Computed values

compound	symmetry	system	functional	remark	result
NbP	I41md	hole carriers	r2SCAN+SOC	The undoped crystal's own electrons and holes change the coefficient by 10 μV/K or more up to 10²⁰ per cm³ at 300 K, up to 10²⁰ at 600 K and up to 10²¹ at 900 K, and the second set's often at heavier doping and lower temperature too. Those values, of which some even have their sign reversed, hang on the overlap, and on giving electrons and holes the same relaxation time. r2SCAN can close a real gap. HSE06 gives these bands no gap	maximum power factor per unit relaxation time (PF/τ) at 300 K 16 ×10¹⁰ W/(m K² s); maximum power factor per unit relaxation time (PF/τ) at 600 K 35 ×10¹⁰ W/(m K² s); maximum power factor per unit relaxation time (PF/τ) at 900 K 39 ×10¹⁰ W/(m K² s)
BiIrO4	P21/c	-	DFT (r2SCAN)	the magnetic order is undecided	maximum atomic magnetic moment μ_max 0.39 μB; magnetic polarization J 0.00 T; modulus of the electron spin polarization P(EF) 0.00 %; energy of the lowest non-ferromagnetic order relative to the ferromagnetic state -3 meV per magnetic atom
NbIrS4	Pmn21	evaluated at temperature T = 600 K	r2SCAN+rVV10	-	phonon frequency below which 50% of the heat is carried 59 cm-1; phonon frequency below which 90% of the heat is carried 139 cm-1
Zr4Rh3Ge	Pm	-	DFT (r2SCAN)	-	calculated E_gap 0.00 eV
AuGeN	C2/m	-	the learned potential PET-MAD, at its own relaxed structure and not DFT's	-	MLIP-relaxed volume 14.88 Å³/atom; formation energy ΔEf with structures relaxed and evaluated by a machine-learned interatomic potential -0.019 eV per atom; ΔE_MLIP vs. competing phases (all phases MLIP-relaxed) 72 meV per atom
La3YAs4	Cmmm	-	r2SCAN+rVV10	-	solar absorptance of an opaque sample 64 %; daylight transmittance of a 10 nm film 45 %; spectral width of the indefinite-permittivity range 0.00 eV; average interband ε₂ between 800 and 2500 nm 9.1
VCu3	Pm-3m	-	RPA@PBEsol	doubtful: it includes the strain energy of another functional's geometry	E_form 0.22 eV per atom
Nb3Co2Cu2	I4/mmm	at 3 GPa	DFT (r2SCAN)	-	lattice constant a 3.170 Å; c-axis lattice parameter 19.49 Å; ρ 8.881 g/cc; mean distance to the closest neighbouring atom 2.549 Å; average distance from the Nb site to its 14 nearest neighbors 2.856 Å
gamma-CaP2O6	Cc	-	r2SCAN+SOC	-	energy separation of the spin-split valence bands 0.00 meV; SOC-induced conduction-band spin splitting 0.00 meV
Sr2SiSe4	Ama2	-	r2SCAN+rVV10	without LO-TO splitting	maximum zone-center phonon frequency (no LO-TO splitting) 428 cm-1
C10H10Br4Cl2CuN2	C2/c	-	r2SCAN+rVV10	-	electron occupation of the 2p subshell per carbon atom 2.6; centroid of the occupied C 2p PDOS (E_VBM = 0) -5.68 eV; electron occupation of the 4p subshell per bromine atom 5.6; centroid of the occupied Br 4p PDOS (E_VBM = 0) -1.39 eV; electron occupation of the 3p subshell per chlorine atom 5.0; centroid of the occupied Cl 3p PDOS (E_VBM = 0) -3.66 eV
inverse spinel NiMn2O4	Imma	evaluated at temperature T = 600 K	r2SCAN+U	-	phonon frequency below which 50% of the heat is carried 81 cm-1; phonon frequency below which 90% of the heat is carried 259 cm-1
Co2Fe3W(PO4)6	R3	-	r2SCAN+U	-	electron occupation of the 3d subshell per cobalt atom 7.1; centroid of the occupied Co 3d PDOS (E_VBM = 0) -3.40 eV; electron occupation of the 3d subshell per iron atom 5.6; centroid of the occupied Fe 3d PDOS (E_VBM = 0) -6.50 eV; electron occupation of the 5d subshell per tungsten atom 3.3; centroid of the occupied W 5d PDOS (E_VBM = 0) -5.21 eV
CaTiN2	Pmmn	evaluated at temperature T = 300 K	DFT (r2SCAN)	-	percentage ratio of third-order to harmonic forces under classical thermal sampling 13; percentage contribution of four-phonon processes to the scattering of heat-carrying phonons 12; Wigner coherence term as a percentage of total κL 5
Ru3Pd3Al5Sn	Cmm2	+1% biaxial strain in the (001) plane, other dimensions held	DFT-PBEsol	-	D(E) averaged from about 0.4 eV below to about 0.4 eV above EF 0.257 states/eV per atom; strain energy 3.700 meV per atom; avg. in-plane stress (+ = tension) 4.218 GPa
1L phosphorene/Cr(110) interface	-	-	r2SCAN+rVV10	the sheet didn't stay whole	work of adhesion W_adh for rigid separation 5.94 J/m^2; interfacial spacing 1.70 Å; work function Φ of the contact 5.00 eV; vacuum level shift on adding the 2D layer -0.717 eV
LaAl3Ge3	R-3	-	DFT (r2SCAN)	-	shear modulus G 41.8 GPa; E-modulus 103 GPa; lateral contraction ratio ν 0.23; ρ 4.41 g/cc; modulus of hydrostatic compression 63.1 GPa; elastic anisotropy (universal index) 0.38
AlGaAs2(112) [P-4m2] [zincblende (110)]/RbHgF3(110) [Pm-3m] interface	-	-	r2SCAN+rVV10	-	W_sep 1.66 J/m^2; shortest nearest-neighbor distance across the interface 1.71 Å; dipole-induced potential shift at the interface 0.03 eV
2D heterostructure ScOBr/GaSe	-	-	r2SCAN+rVV10 with HSE06 band edges	-	conduction-band edge of ScOBr above that of GaSe 0.0855 eV
Na2ZnGe2Se6	I4/mcm	-	r2SCAN+rVV10	-	electron effective mass mn* (density of states) 0.44 m_0; conduction-band effective DOS at 300 K 7.4e+18 cm^-3; spacing of the two lowest CBs 0.48 eV; hole effective mass 0.83 m_0; mh* (DOS) 2.4 m_0; effective density of states at the valence band edge at 300 K 9.6e+19 cm^-3
Mg7(HPO4)4(PO4)2	P-1	-	r2SCAN+SOC	-	energy separation of the spin-split valence bands 0.00 meV; valence-band spin-splitting coefficient α 0.00 eV Å; SOC-induced conduction-band spin splitting 0.00 meV; k-linear conduction-band spin-splitting coefficient 0.00 eV Å
C14H15N5S2	P-1	-	hybrid DFT (HSE06)	-	calculated E_gap 2.96 eV
FePd4Au3	P4/mmm	-	DFT (r2SCAN)	-	Vzz(Fe) 0.66 ×10²¹ V/m²; Fe-site field-gradient asymmetry parameter 0.00
Nd2PdSb4	P-4m2	-	r2SCAN+rVV10	-	ρ 7.70 g/cc; energy relative to the most stable decomposition products 30 meV per atom; total DOS at the Fermi energy 0.43 per eV per atom